{"compound": "SrYOsO₆", "space_group": "P-31c, trigonal", "method": "r²SCAN", "Curie temperature (Tc) [K]": 172, "mean-field ordering temperature [K]": 228, "Curie–Weiss θ [K]": 228, "magnon bandwidth [meV]": 177}
{"compound": "MgZrPd₂", "space_group": "Fm-3m, cubic", "method": "r²SCAN", "incompressibility [GPa]": 133}
{"compound": "Sr₂Y₂Bi₂P", "space_group": "I4/mmm, tetragonal", "method": "r²SCAN+rVV10", "4d-projected local density of states at the Fermi level per eV per strontium atom": 0.59, "4d-projected local density of states at the Fermi level per eV per yttrium atom": 1.21, "6s-projected local density of states at the Fermi level per eV per bismuth atom": 0.025, "6p-projected local density of states at the Fermi level per eV per bismuth atom": 0.063, "3p-projected local density of states at the Fermi level per eV per phosphorus atom": 0.081}
{"compound": "La₃Co₂Si₃", "space_group": "P2₁/m, monoclinic", "method": "r²SCAN", "shear modulus μ [GPa]": 30.9, "elastic modulus (E) [GPa]": 78.5, "Poisson's coefficient ν": 0.27, "mass per unit volume [g/cm3]": 6.01, "bulk modulus −V(∂P/∂V) [GPa]": 53.6, "elastic anisotropy (universal index)": 0.77}
{"compound": "Mo3Rh2Pt", "space_group": "P-6m2", "method": "vdW-DF3-opt2", "lowest zone-center optical phonon frequency (negative if imaginary) [cm^-1]": 69.45}
{"compound": "CuZn₂MnInO₅", "space_group": "R3m, rhombohedral", "method": "r²SCAN+U", "E_form [eV atom⁻¹]": -1.65}
{"compound": "GeAsSe", "space_group": "Pnna", "method": "r²SCAN+rVV10", "hole effective mass along the c axis [m_e]": 1.1, "m*h,b [m_e]": 1.7, "mh* along a [m_e]": 2.5}
{"compound": "PtGeSe", "space_group": "Pca21", "system": "at 300 K", "method": "r²SCAN", "third-order anharmonic force in classically sampled thermal configurations as a percent of the harmonic force": 13, "percentage contribution of four-phonon processes to the scattering of heat-carrying phonons": 2, "wave-like tunneling share of κL in percent": 0.00}
{"compound": "RbLiGa2Br8", "space_group": "R-3", "method": "HSE", "theoretical minimum direct energy gap [eV]": 4.79, "theoretical energy gap including spin-orbit interaction [eV]": 4.62, "theoretical direct band gap with SOC [eV]": 4.62}
{"compound": "BiPdSbO₆", "space_group": "P-31c, trigonal", "method": "r²SCAN shifted to the HSE06 gap", "RI (long-wavelength limit)": 2.51, "ε∞": 6.31, "real refractive index (589 nm)": 2.78, "long-wavelength birefringence": 0.090, "589 nm birefringence": 0.079, "direct absorption onset at α = 1 μm⁻¹ [eV]": 2.50}
{"compound": "Hf₂PS₂", "space_group": "R-3m, rhombohedral", "method": "rVV10", "average volume per atom [Å3/atom]": 20.9}
{"compound": "ScNi₄B", "space_group": "P6/mmm, hexagonal", "method": "r²SCAN", "elastic constant C11 [GPa]": 294, "elastic constant C12 [GPa]": 117, "elastic constant C13 [GPa]": 134, "elastic constant C33 [GPa]": 347, "elastic constant C44 [GPa]": 77.9}
{"compound": "KRbNa₂Cd₂Te₄", "space_group": "C222, orthorhombic", "method": "r²SCAN", "conduction-band effective mass [m_e]": 0.19}
{"compound": "Sc₈As₃PS₃", "space_group": "R-3m, rhombohedral", "method": "r²SCAN", "electric field gradient Vzz at S [×10²¹ V/m²]": 0.94, "sulfur electric field gradient (EFG) asymmetry parameter": 0.09, "absolute value of the nuclear quadrupole coupling constant of sulfur [MHz]": 1.58, "max. NQR freq. (S) [MHz]": 0.791}
{"compound": "Cd₃₁TeSe₂₄S₈", "space_group": "Cm, monoclinic", "method": "HSEsol", "mass per unit volume [g/cm3]": 5.49}
{"compound": "rock-salt SnTe", "space_group": "Fm-3m", "system": "(100) surface", "method": "r²SCAN+rVV10", "surface ionization potential [eV]": 4.15}
{"compound": "BiIn₄SnS₈", "space_group": "R3m, rhombohedral", "method": "r²SCAN+rVV10", "imaginary part of the interband dielectric function at 3 eV": 4.7, "imaginary part of the interband dielectric function at 5 eV": 10}
{"compound": "RhAsCl₂", "space_group": "P3m1, trigonal", "method": "HSE", "theoretical Eg (monolayer) [eV]": 2.77}
{"compound": "Ba2RhZrO6", "space_group": "Fm-3m", "method": "r²SCAN", "relative change in magnetic moment per unit volumetric strain, (dM/M)/(dV/V)": 0.14, "bulk modulus −V(∂P/∂V) [GPa]": 171}
{"compound": "K₃LaY₂Te₆", "space_group": "C2/m, monoclinic", "method": "r²SCAN+rVV10", "electron effective mass me* along the b direction [m_e]": 0.48, "me* along a [m_e]": 0.48, "effective electron mass along c* [m_e]": 0.72}
{"compound": "LuScNi₄", "space_group": "F-43m, cubic", "method": "r²SCAN", "unscreened intraband plasma energy [eV]": 3.34, "ħω of the lowest plasmon [eV]": 9.84, "negative of the ratio of the real to the imaginary part of the permittivity at 633 nm": 0.62, "total solar absorptance of an opaque surface [%]": 36, "luminous transmittance T_lum for a 10 nm thin film [%]": 23, "average interband dielectric loss factor ε″ over the 800–2500 nm band": 53}
{"compound": "KLiMgO₂", "space_group": "C2/m, monoclinic", "method": "r²SCAN", "n(K 3p) per atom summed over filled states": 6.0, "occupied K 3p band center relative to the valence band maximum [eV]": -12.49, "n(O 2p) per atom summed over filled states": 5.5, "occupied O 2p band center relative to the valence band maximum [eV]": -0.93}
{"compound": "NbMoCr₃C₂", "space_group": "Cm, monoclinic", "system": "-1% uniaxial strain along [001]", "method": "HSE", "E(ε) − E(0) [meV per atom]": 0.592, "tension-positive uniaxial stress [GPa]": -1.772}
{"compound": "Pt₂Cu₃", "space_group": "R-3m, rhombohedral", "system": "+2.4% biaxial strain in the (0001) plane", "method": "SevenNet-l3i5 (machine-learned potential)", "lowest zone-center optical phonon frequency (negative if imaginary) [cm^-1]": 51.83}